Calculated properties

DFT (PBE) gives monoclinic VMoPt4 (space group C2/m, No. 12) a conventional cell volume of 180.5 Å³ and a number of formula units Z of 2.